{"compound": "Ta-Rh-Ni compound TaRhNi2", "space_group": "P4/mmm, #123", "method": "GGA-PBEsol", "lowest Γ-point phonon frequency excluding acoustic modes (imaginary reported as negative) [cm⁻¹]": 127.5, "average linear thermal expansion coefficient at 300 K [ppm/K]": 8.175, "mode-averaged Grüneisen parameter at T = 300 K": 2.063, "constant-pressure heat capacity at 300 K [J/(mol K)]": 95.64, "absolute entropy at 298.15 K [J/(mol K)]": 123.12}
{"compound": "Ir-Cd compound IrCd2", "space_group": "Fm-3m, #225", "method": "PET-OMAD-S (machine-learned potential)", "lowest Γ-point phonon frequency excluding acoustic modes (imaginary reported as negative) [cm⁻¹]": 136.1, "average linear thermal expansion coefficient at 300 K [ppm/K]": 7.394, "mode-averaged Grüneisen parameter at T = 300 K": 1.286, "constant-pressure heat capacity at 300 K [J/(mol K)]": 73.41, "absolute entropy at 298.15 K [J/(mol K)]": 130.41}